Computed values

Crystal; Symmetry; Case; Theory; Remark; Result; measured
HoNiP; P63/mmc; -; r²SCAN; -; bulk modulus 137 GPa; -
LuCr2Si2; I4/mmm; -; r²SCAN; -; mean interband ε2 from 800 to 2500 nm 20; -
C24H22Br6N4O2Pt; P-1; -; r2SCAN+rVV10; -; "shear modulus 5.9 GPa; Young's modulus 15.7 GPa; Poisson ratio 0.33; density 2.64 g/cm³; hydrostatic bulk modulus 14.5 GPa; universal anisotropy index 4.9"; -
Cu3(AsO4)2; P-1; at 300 K; r²SCAN; -; "lattice thermal conductivity 6.9 W/(m K); isotopically pure lattice thermal conductivity 6.9 W/(m K); lattice thermal conductivity in 100 nm grains 4.7 W/(m K); lattice thermal diffusivity 2.7 mm²/s; isochoric heat capacity 2.58 MJ/(m³ K); heat capacity weighted anharmonic linewidth percent of frequency 1.9"; -
KRbMg2As2; P4mm; -; PET-OMAD-S (machine-learned potential); -; "elastic constant C44 12.57 GPa; Poisson's ratio (Hill average) 0.227; longitudinal speed of sound in a polycrystal 3.842 km/s; transverse speed of sound in a polycrystal 2.284 km/s; elastic Debye temperature 250.0 K"; -
ordered Cd0.375Zn0.625Te; Cm; substitutional Cl impurity at the Te site (site 6 of 8), on 1 of 24 sublattice sites; HSE06; -; "calculated widest gap near the Fermi level 1.213 eV; calculated gap between filled and empty levels 0.000 eV"; -
Ni3PtO6; P21/c; -; r2SCAN+U; -; site moments (Pt) -0.19 μB; -
PtIrI6Br; P312; -; r2SCAN+rVV10; -; "energy above hull 70 meV/atom; cohesive energy 2.80 eV/atom; density 6.26 g/cm³; formation energy with spin-orbit coupling -0.114 eV/atom"; -
(001)-oriented Ba2YCu3O7 surface; Pmmm; terminated by Ba over O and, on the other side, terminated by Cu over 2 O; r²SCAN; -; "mean surface energy 0.77 J/m²; mean tensile surface stress averaged over directions 1.6 N/m"; -
(100)-oriented MgSi2B12 surface; Pnma; terminated by Mg over 2 Si; r²SCAN; -; "filled surface states above valence top 0.95 eV; empty surface states below conduction bottom 0.82 eV; tensile surface stress averaged over directions 0.4 N/m"; -
VMnIn; I4mm; -; LAK; -; "density of states within about 0.2 eV of the Fermi level 0.889 states/eV per atom; mean Fermi velocity 2.671 10⁵ m/s"; -
Pb6CdTe7; I4/mmm; -; GFN1-xTB (tight binding); -; lowest optical phonon at the zone centre (negative if imaginary) 15.44 cm⁻¹; -
amorphous Al3O3N; -; O vacancy, mean over sites; r²SCAN; "the same calculation in HSE06 failed its lab check in oxides; a learned potential made the glass"; "transition level above valence band (+2/+1) 2.66 eV; transition level above valence band (+1/0) 1.93 eV; transition level above valence band (0/-1) 3.98 eV; transition level above valence band (-1/-2) 3.99 eV; transition level above valence band (+2/0) 2.29 eV; transition level above valence band (0/-2) 3.98 eV"; -
NiAs-type MgSe; -; -; r2SCAN+rVV10; -; "shear modulus 21 GPa; Young's modulus 57 GPa"; -
SrCaNI; R3m; -; r2SCAN+rVV10 shifted to the HSE06 gap; -; "refractive index at 589 nm (across c) 2.33; refractive index at 589 nm (along c) 2.39"; -
AlVF5; Immm; -; r2SCAN+U and HSE06; -; static dielectric constant 4.9; -
SrLa2O4; Fd-3m; holes; r2SCAN + SOC; The holes are so heavy that they may hop rather than move in bands, which the calculation assumes; "Seebeck coefficient at 600 K (doping 1e+18 per cm³) 862 μV/K; Seebeck coefficient at 600 K (doping 1e+19 per cm³) 664 μV/K; Seebeck coefficient at 600 K (doping 1e+20 per cm³) 466 μV/K; Seebeck coefficient at 600 K (doping 1e+21 per cm³) 268 μV/K"; -
rock-salt ScBi; Fm-3m; temperature: 1200; PET-MAD, by classical dynamics; -; mean linear thermal expansion from 300 K to 1200 K in dynamics under a universal potential 12.5 10⁻⁶/K; -
Rh2AlSi2; P-3m1; -; MACE-MPA-0 (machine-learned potential); without LO-TO splitting; highest zone-center phonon frequency 346 cm-1; -
GeSiC3; R3m; -; r2SCAN+rVV10; -; density of states within about 0.2 eV of the Fermi level 0.118 states/eV per atom; -
LaAu7Al5; Imm2; -; r²SCAN; -; mean energy of a set of vacancies 0.42 eV; -
CuAlS2; P42/m; -; PBEsol+D3; -; calculated smallest direct gap 3.139 eV; CuAlS2 (I-42d): band gap 3.45 eV
Ba3Bi2(PO4)4; C2/c; substitutional F impurity at the O site, 8f site, fractional coordinates 0.07, 0.09, 0.05; r2SCAN with HSE06 band edges; -; emission width at 300 K (hole capture at charge 0) 0.75 eV; -
ScTi6Ge4; R-3m; -; r²SCAN; -; "electrons per atom (filled shells, Ge 4p) 3.3; band centre from the Fermi level (filled shells, Ge 4p) -2.95 eV"; -